TiTa2W (F-43m) by r²SCAN → unit cell volume (Z = 4) 272.3 Å³
La<sub>2</sub>CuAg (R3m, rhombohedral) by GGA-PBEsol → volume of the unit cell (hexagonal axes) 336.1 Å³, number of atoms in the cell 12, volume per atom 28.01 Å³
K<sub>4</sub>S<sub>3</sub>Cl<sub>2</sub> (Cmc2<sub>1</sub>, orthorhombic) by r2SCAN+rVV10 → volume of the unit cell 1021 Å³, number of atoms in the cell 36
Sc<sub>2</sub>MgSi<sub>2</sub> (P4/mbm, tetragonal) by r²SCAN → unit cell volume (Z = 2) 186.3 Å³